First-principles data

When LiIn2NpCl6 in C2/m is calculated with r²SCAN+rVV10, the magnetization M is 0.40 μB/atom. When TaNbSb2 in P2_1/m is calculated with r²SCAN+rVV10, the magnetization M is 0.00 μB/atom.